Calculated properties

Calculations on amorphous Zn67Ge25In8 oxide with r²SCAN+rVV10 (remark: a learned potential made the glass) yield a volumetric mass density of 5.25 g/cc.
Calculations on a neutral In vacancy (site 4 of 4) in In2AlPAs2 (space group P1) (24-atom cell) with DFT-PBEsol yield a calculated maximum gap around the Fermi energy of 0.535 eV and a calculated occupied-unoccupied gap of 0.000 eV.
Calculations on Cu$_{3}$Ho$_{2}$RbS$_{5}$ (space group Cmcm) with DFT-r2SCAN (remark: 4f levels left out) yield an energy above the ground-state hull of 0.0 meV per atom and a crystal density of 5.70 g/cc.
With DFT-PBEsol, we obtain for Hf$_{2}$SiNi$_{4}$Ge$_{4}$ (space group Immm) a heat of formation of -0.44 eV/atom.
With DFT-r2SCAN, we obtain for Zn$_{5}$Au$_{4}$Hf (space group P4/mmm) an imaginary part of the interband dielectric function at 0.5 eV of 92, an imaginary part of the interband dielectric function at 0.75 eV of 73, an imaginary part of the interband dielectric function at 1 eV of 45, an imaginary part of the interband dielectric function at 1.25 eV of 28, an imaginary part of the interband dielectric function at 1.5 eV of 17 and an imaginary part of the interband dielectric function at 2 eV of 14.
With r²SCAN+rVV10 shifted to the HSE06 gap, we obtain for In$_{2}$ZnTe$_{2}$Se$_{2}$ (space group C2) a refractive index for 589 nm light polarised parallel to the b-axis of 3.14, a RI at 589 nm (close to the ab-plane normal) of 3.17 and a refractive index at 589 nm for light polarized at 7° to a of 3.34.
With DFT-r2SCAN, we obtain for La3Ag4Zn4 (space group Immm) a La 5d electron count per atom (filled states) of 2.6, a centroid of the occupied La 5d PDOS (E$_{F}$ = 0) of -1.89 eV, a La 4f electron count per atom (filled states) of 0.2, a centroid of the occupied La 4f PDOS (E$_{F}$ = 0) of -1.41 eV, an Ag 4d electron count per atom (filled states) of 9.8 and a centroid of the occupied Ag 4d PDOS (E$_{F}$ = 0) of -5.10 eV.
With r²SCAN with HSE06 band edges, we obtain for europium at the lanthanum position in LaSiBO$_{5}$ (space group P3$_{1}$) a zero-phonon transition energy for electron capture by the q = 0 defect of 3.68 eV, a d$_{FC}$ (electron capture, initial charge state 0) of 0.83 eV, an average phonon energy for electron capture in charge state 0 of 70 meV, a lower bound on the Huang–Rhys factor S for electron capture in charge state 0 of 11.9, a classical barrier for electron capture by multiphonon emission at a center of charge 0 of 2.45 eV and an emission maximum assuming radiative electron capture by a center of charge 0 of 2.85 eV.
Calculations on Sr3EuHf4O12 (space group Pm) with DFT-r2SCAN yield a modulus of the Eu atomic spin moment with SO coupling of 6.70 μB and a total spin magnetization with SOC of 6.98 μB per formula unit.
Calculations on Ga$_{2}$Ni$_{3}$Tb (space group P6/mmm) with DFT-r2SCAN yield a color coordinate L* of 81, a CIE a* of 2, a b* value of 13 and a metric chroma C*$_{ab}$ of 13.
With r²SCAN+rVV10, we obtain for TlCdBr2Cl (space group P4/mmm) a basal-plane hole effective mass of 0.49 m0 and a m*$_{h}$,∥c of 15 m0.
Calculations on PdZrGe (space group P6$_{3}$mc) with DFT (LDA) yield a volume per atom of 17.0 Å³/atom.
With DFT-r2SCAN, we obtain for the Mössbauer signal from 119Sn nuclei in SnPdY (space group P$\bar{6}$2m) a mean isomer shift δ with respect to CaSnO$_{3}$ or SnO$_{2}$ of 1.75 mm/s.
With r²SCAN+rVV10, we obtain for tetragonal Ta$_{2}$Ni(110) on top of rhombohedral MoS$_{2}$(0001) a minimum atom–atom distance between film and substrate of 2.40 angstrom and an interface dipole potential step ΔV of -0.88 eV.
With DFT-r2SCAN, we obtain for Ti$_{5}$Si$_{2}$As$_{2}$ (space group Cmce) a ρλ figure of merit along the worst transport axis of 53.0 ×10⁻¹⁶ Ω m².
With r²SCAN+U shifted to the HSE06 gap, we obtain for MnLuF$_{6}$ (space group I4/mmm) an ordinary-ray index of refraction at a wavelength of 589 nm of 1.49 and a n$_{c}$(589 nm) of 1.42.